Ca2CdSe3 (space group Cc)
functional: r2SCAN+rVV10
unit cell volume: 781.7 Å³
number of formula units Z: 4
volume per atom: 32.57 Å³